According to HSE06, ordered Sc₀.₂Ga₀.₆In₀.₂N in Imm2 (remark: doubtful: the cell and its end members may not have kept one structure) has a mixing energy relative to Sc₄InN₅ and Ga₄InN₅ in the Immm structure of 26.04 meV/atom.